Simulation summary

We ran r2SCAN+SOC on cubic CrCu6O8 (Pm-3) and found that its Cu orbital moment for magnetization along [111] is 0.029 μB, its Cr orbital moment for magnetization along [111] is -0.024 μB, its Cu orbital moment for magnetization along [2 −1 −1] is 0.032 μB and its Cr orbital moment for magnetization along [2 −1 −1] is -0.024 μB.
We ran r2SCAN+SOC on tetragonal AuCFeLa2 (P4/mmm) and found that its orbital contribution to the Fe magnetic moment with spins oriented along the c axis is 0.053 μB, its orbital contribution to the Au magnetic moment with spins oriented along the c axis is -0.012 μB and its Fe orbital moment for magnetization along the a axis is 0.030 μB.
When orthorhombic CoNi3Ti4 (Pmma) is calculated with r2SCAN+SOC, the Co orbital moment for magnetization along the a axis is 0.044 μB.
We ran r2SCAN+SOC on cubic EuH6IrRb (F-43m) and found that its Eu orbital moment for magnetization along the a axis is -0.018 μB and its Ir orbital moment for magnetization along the a axis is 0.004 μB.
When tetragonal Al6CrZr (P4/mmm) is calculated with r2SCAN+SOC, the orbital contribution to the Zr magnetic moment with spins oriented along the c axis is -0.001 μB.
When VCr3 (P4/mmm) is calculated with r2SCAN+SOC, the orbital contribution to the V magnetic moment with spins oriented along the c axis is -0.021 μB and the V orbital moment for magnetization along the a axis is -0.019 μB.
When orthorhombic Cr2MnSi (Immm) is calculated with r2SCAN+SOC, the Mn orbital moment for magnetization along the a axis is 0.014 μB.
When cubic FeGeRhTi (F-43m) is calculated with r2SCAN+SOC, the Rh orbital moment for magnetization along the a axis is 0.003 μB.
We ran r2SCAN+SOC on cubic TeTi3 (Pm-3m) and found that its Ti orbital moment for magnetization along [111] is -0.006 μB and its Ti orbital moment for magnetization along [1 −1 0] is -0.004 μB.
We ran r2SCAN+SOC on cubic Co6SiY12 (Im-3) and found that its Y orbital moment for magnetization along the a axis is -0.004 μB and its Co orbital moment for magnetization along the a axis is 0.042 μB.
When tetragonal Co5NiTi4 (P4/mmm) is calculated with r2SCAN+SOC, the orbital contribution to the Ni magnetic moment with spins oriented along the c axis is 0.072 μB and the Ni orbital moment for magnetization along the a axis is 0.042 μB.
We ran r2SCAN+SOC on tetragonal AuCoPSr (P4/nmm) and found that its orbital contribution to the Co magnetic moment with spins oriented along the c axis is 0.008 μB.
When cubic double perovskite barium yttrium ruthenate is calculated with r2SCAN+SOC, the orbital contribution to the O magnetic moment with spins oriented along the c axis is 0.003 μB and the O orbital moment for magnetization along the a axis is 0.003 μB.
We ran r2SCAN+SOC on TaCo2Zn (Fm-3m) and found that its orbital contribution to the Co magnetic moment with spins oriented along the c axis is 0.064 μB and its Co orbital moment for magnetization along the a axis is 0.059 μB.
When trigonal AsIrMgO6 (P-31c) is calculated with r2SCAN+SOC, the orbital contribution to the Ir magnetic moment with spins oriented along the c axis is 0.133 μB and the Ir orbital moment for magnetization along [1 −1 0] is 0.239 μB.
When trigonal CoCu4Ni7 (P-3m1) is calculated with r2SCAN+SOC, the orbital contribution to the Co magnetic moment with spins oriented along the c axis is 0.075 μB and the Co orbital moment for magnetization along the a axis is 0.071 μB.
When tetragonal ClCuK4O15V5 (P4) is calculated with r2SCAN+SOC, the orbital contribution to the Cu magnetic moment with spins oriented along the c axis is 0.087 μB and the Cu orbital moment for magnetization along the a axis is 0.032 μB.
We ran r2SCAN+SOC on antiperovskite Co3NPd and found that its Co orbital moment for magnetization along the a axis is 0.061 μB, its Pd orbital moment for magnetization along the a axis is 0.017 μB and its N orbital moment for magnetization along the a axis is 0.003 μB.
We ran r2SCAN+SOC on CuMnWO6 (P42nm) and found that its orbital contribution to the Cu magnetic moment with spins oriented along the c axis is 0.035 μB, its orbital contribution to the Mn magnetic moment with spins oriented along the c axis is -0.020 μB, its orbital contribution to the W magnetic moment with spins oriented along the c axis is -0.002 μB, its Cu orbital moment for magnetization along the a axis is 0.056 μB, its Mn orbital moment for magnetization along the a axis is -0.021 μB and its W orbital moment for magnetization along the a axis is -0.004 μB.
We ran r2SCAN+SOC on rhombohedral Co2LaRu (R-3m) and found that its orbital contribution to the Co magnetic moment with spins oriented along the c axis is 0.044 μB, its orbital contribution to the Ru magnetic moment with spins oriented along the c axis is 0.007 μB and its Co orbital moment for magnetization along the a axis is 0.078 μB.
We ran r2SCAN+SOC on MnRuIrSi (F-43m) and found that its Ru orbital moment for magnetization along [1 −1 1] is -0.016 μB and its Ru orbital moment for magnetization along [110] is -0.013 μB.
We ran r2SCAN+SOC on CrMn2FeN (P4/mmm) and found that its N orbital moment for magnetization along the a axis is 0.000 μB.
We ran r2SCAN+SOC on MnAgZn2 (Fm-3m) and found that its Mn orbital moment for magnetization along the a axis is 0.004 μB.
We ran r2SCAN+SOC on MnNi2Pt9 (P4/mmm) and found that its orbital contribution to the Mn magnetic moment with spins oriented along the c axis is 0.018 μB, its orbital contribution to the Ni magnetic moment with spins oriented along the c axis is -0.011 μB, its Mn orbital moment for magnetization along the a axis is 0.021 μB and its Ni orbital moment for magnetization along the a axis is -0.015 μB.